Computed values

We ran r²SCAN+U and HSE06 on γ-FeNaO2 and found that its maximum squared thickness-shear coupling factor is 0.0 %, its largest thin-film piezoelectric coefficient e_31,f is 0.02 C m⁻² and its maximum energy harvesting figure of merit is 0.01 GPa.
When monoclinic Ti4Ce3SrO12 (Pm, No. 6) is calculated with HSE06, the maximum absolute local magnetic moment on Ce (atomic-sphere integration) is 0.96 μB and the maximum absolute local magnetic moment on Ti (atomic-sphere integration) is 0.66 μB.
When tetragonal ZnLa2BaS5 (I4/mcm, No. 140) is calculated with r2SCAN, the specific heat at constant volume at 298 K is 0.328 J/(g K).
We ran r2SCAN on TiTa2Si (Cmcm) and found that its abs(C_Q) for Ta is 758 MHz, its highest ν_NQR(Ta) is 146 MHz, its main component V_zz of the EFG tensor at Si is 1.34 ×10²¹ V/m² and its EFG asymmetry parameter η at the Si site is 0.99.
We ran r²SCAN with HSE06's shift on Ge24As26Sb20Te30 glass (at.%) (remark: a learned potential made the glass) and found that its refractive index at 1550 nm is 4.959.
We ran r2SCAN on orthorhombic Cu4Pr3Si4 (Immm, No. 71) and found that its formation energy from the elements is -0.7 eV/atom.
When tetragonal W2V (I4/mmm, No. 139) is calculated with r2SCAN, the ρλ product along the least favorable axis is 9.82 ×10⁻¹⁶ Ω m².
When orthorhombic PbCa3S4 (Pmmm, No. 47) is calculated with r2SCAN, the main component V_zz of the EFG tensor at Pb is -10.0 ×10²¹ V/m² and the EFG asymmetry parameter η at the Pb site is 0.05.
We ran PBEsol on triclinic Zn6Se2TeS3 (P1, No. 1) and found that its formation energy from the elements is -0.7 eV/atom.
When cubic SnAu2Sc (Fm-3m, No. 225) is calculated with r2SCAN, the bare Drude plasma energy is 6.32 eV, the energy of the lowest plasmon mode is 12.42 eV, the LSPR quality factor −ε′/ε″ (λ = 633 nm) is 0.59, the absorptance averaged over the solar spectrum in the opaque limit is 33 %, the daylight transmittance of a 10 nm film is 27 % and the avg. Im ε_inter for λ from 800 to 2500 nm is 35.
When tetragonal GaCoPt2 (I4/mmm, No. 139) is calculated with r²SCAN with spin–orbit coupling, the Co orbital moment for magnetization along the c axis is 0.095 μB.
When cubic HgNiRhSc (F-43m, No. 216) is calculated with vdW-DF-cx, the average DOS within approximately ±0.2 eV of the Fermi level is 0.620 states/eV per atom and the average band velocity magnitude at E_F is 3.389 10⁵ m/s.